Cs$_2$TeSe$_4$ (C2/m) by r²SCAN+rVV10 => B$_0$ 19 GPa
B2 RhGa (Pm$\bar{3}$m) by r2SCAN meta-GGA => unscreened plasma energy of the conduction electrons 5.28 eV, lowest plasmon frequency 19.51 eV, absorptance averaged over the solar spectrum in the opaque limit 47 %, T$_{vis}$ of a 10 nm film 27 %, mean ε2 over 800–2500 nm (interband only, no Drude term) 17